Simulation summary

Q: What does r²SCAN give for yttrium indium selenide (YInSe2) [Amm2, No. 38]?
A: The unit cell volume (8 atoms) is 194.2 Å³.